Ba2TiSnO6 in P4/mmm by MACE-MPA-0+D3(BJ) (machine-learned potential) => cell volume (Z = 1) 135.7 Å³, volume per atom 13.57 Å³
orthorhombic ordered Mg0.5Zn0.5SnAs2 in Ama2, no. 40 by SevenNet-0 (machine-learned potential) => unit-cell volume 881.9 Å³, number of atoms in the cell 32, volume per atom 27.56 Å³
orthorhombic HgSnBiSb in I212121, no. 24 by HISS => volume of the conventional unit cell 570.1 Å³, number of atoms in the cell 16, volume per atom 35.63 Å³
Mg4ZnSe5 in I-4 by r2SCANh => unit cell volume 509.4 Å³, number of formula units Z 2
trigonal Nb2C in P-3m1, no. 164 by DFT (PBEsol) => volume of the unit cell (3 atoms) 41.44 Å³
Mg2Cd2HgSe5 in Imm2 by r2SCAN+SOC => unit cell volume (20 atoms) 556.7 Å³
Ca5Ga2N4 in Cmce by DFT (r2SCAN) => conventional cell volume (44 atoms) 767.4 Å³, volume per atom 17.44 Å³
orthorhombic SeF4 in P212121, no. 19 by PBE+D3(BJ) => volume of the conventional unit cell (20 atoms) 320.9 Å³
Zn3HfS5 in Pnma by r2SCAN+rVV10 => unit-cell volume (Z = 8) 1447 Å³
hexagonal Ta2VCo3 in P63/mmc, no. 194 by DFT (r2SCAN) => conventional cell volume (Z = 2) 155.2 Å³
stannite Cu2CdSiTe4 in I-42m, no. 121 by PET-OMAD-S (machine-learned potential) => unit cell volume (16 atoms) 439.5 Å³
monoclinic La6Bi3PSe2 in C2/m, no. 12 by DFT (r2SCAN) => conventional cell volume 778.3 Å³, number of atoms in the cell 24
hexagonal ScTi6Mo in P-6m2, no. 187 by PET-OMAD-S (machine-learned potential) => volume of the unit cell 135.8 Å³, number of formula units Z 1
beta-SrGeP2O8 by hybrid DFT (HSE06) => volume of the unit cell 296.4 Å³, number of formula units Z 2, volume per atom 12.35 Å³
orthorhombic ordered Hf1.5Zr0.5N in Amm2, no. 38 by HISS => unit cell volume (12 atoms) 185.2 Å³
monoclinic Nb2CrFeRu2 in C2/m, no. 12 by DFT (PBEsol) => cell volume (Z = 2) 168.7 Å³